First-principles data

SrAg3In3 in Pmmn, #59 by DFT (r2SCAN) → unit cell volume 332.9 Å³, number of atoms in the cell 14
Pr4SiSe3 in I4/mmm, #139 by DFT (r2SCAN) → unit cell volume 444.3 Å³, number of atoms in the cell 16, volume per atom 27.77 Å³
Bi3SbTe6 in Cm, #8 by GFN1-xTB (tight binding) → unit cell volume 605.3 Å³, number of formula units Z 2
Ra2ZnSi2O7 in P-421m by DFT (r2SCAN) → unit cell volume 383.0 Å³, number of formula units Z 2, volume per atom 15.96 Å³